Computed values

K$_{3}$BiTe$_{3}$ (space group P2$_{1}$3) | r²SCAN+rVV10, harmonic | ratio of the lowest phonon gap's upper edge to its lower (1 if there is no gap) by r2SCAN 1.19 | zero-point energy by r2SCAN 16.7 meV per atom | vibrational entropy at 298 K by r2SCAN 345.8 J/(mol K)
ZrTi2Mo (space group P4/mmm) | PBEsol+DMFT | electronic heat capacity coefficient γ 17.796 mJ/(mol K²)